Simulation summary

Sc6Sn2Ge in No. 189
functional: r2SCAN
sizes of spin moments (with spin-orbit coupling, Sc): 0.55 μB
net spin moment (with spin-orbit coupling): 5.90 μB per formula unit